Calculated properties

compound  symmetry  method  remark  conduction-band effective mass [m₀]
Li$_2$LaRhO$_4$  P2/m  PBEsol  doubtful  1.59